Calculated properties

compound; symmetry; method; result
PtCuAl4; P4/mmm, No. 123; LDA; "volume of the unit cell 98.77 Å³; number of formula units Z 1; volume per atom 16.46 Å³"
Ba2Ir2S3O; Pm, No. 6; vdW-DF-cx; cell volume (Z = 1) 179.1 Å³
RbSc(SO4)2; P-3, No. 147; r²SCAN; "cell volume 182.4 Å³; number of formula units Z 1"
SnPtSe4; C2/m, No. 12; vdW-DF; "unit cell volume 334.1 Å³; number of atoms in the cell 12"
BaCdTe2; I-4m2; r²SCAN; volume of the conventional unit cell (Z = 2) 290.2 Å³
Mn3FeCo4; I4/mmm, No. 139; MEAM (force field); cell volume V (16 atoms) 183.0 Å³
HgZnS2; P3m1, No. 156; PET-OMAD-S (machine-learned potential); "unit cell volume 88.36 Å³; number of formula units Z 1; volume per atom 22.09 Å³"
Mg3Zn3GeS8; C2/m, No. 12; r²SCAN; "conventional cell volume 535.9 Å³; number of atoms in the cell 30; volume per atom 17.86 Å³"
CuO; P3221; HSE06+D3(BJ); "unit cell volume (Z = 3) 55.28 Å³; volume per atom 9.213 Å³"
Y2ZnSi; Amm2, No. 38; r²SCAN; unit-cell volume (Z = 2) 183.4 Å³
Au2CdGeSe2Te2; Fmm2; HSE12s; "volume of the conventional unit cell 920.8 Å³; number of formula units Z 4; volume per atom 28.78 Å³"
HfTa3C4; P-43m, No. 215; PET-MAD-S 1.6 (machine-learned potential); "conventional cell volume 115.2 Å³; number of formula units Z 1"